DFT results

Within r²SCAN, AgAl3Bi2Te2 (space group P-4m2) is found to have a unit cell volume of 252.2 Å³ and a number of atoms in the cell of 8.

monoclinic TaW2MoP4 (space group Cm) was studied in GGA-PBEsol, where its unit cell volume equals 232.4 Å³ and its number of formula units Z equals 2.

Within HSE, melilite-type Ca2ZnSi2O7 is found to have a unit cell volume (24 atoms) of 307.7 Å³.

tetragonal BeGa2SnAs4 (space group I-42m) was studied in r²SCAN, where its unit cell volume equals 359.8 Å³ and its number of formula units Z equals 2.

tetragonal RhCu2In (space group P4/mmm) was studied in TM, where its unit cell volume (Z = 1) equals 56.03 Å³.

Within OFR2, orthorhombic Nb4Mo3Pt (space group Pmmm) is found to have a unit cell volume of 131.4 Å³ and a number of formula units Z of 1.

Within PET-OMAD-S (machine-learned potential), cubic LiAgZn2 (space group Fm-3m) is found to have a unit cell volume (16 atoms) of 230.4 Å³ and a volume per atom of 14.40 Å³.

Within r2SCAN+U, LaTi7O12 (space group P1) is found to have a unit cell volume of 220.2 Å³, a number of formula units Z of 1 and a volume per atom of 11.01 Å³.